{"formula": "Ni5Pt", "sg": "P4/mmm", "xc": "r²SCAN", "bulk modulus [GPa]": 222}
{"formula": "Ca₃ZnO₄", "sg": "Pmn2₁, No. 31", "xc": "r²SCAN", "remark": "signs depend on the cell's orientation", "second-harmonic coefficient (d33) [pm/V]": 3.15, "second-harmonic coefficient (d32) [pm/V]": 0.08, "second-harmonic coefficient (d31) [pm/V]": 0.04}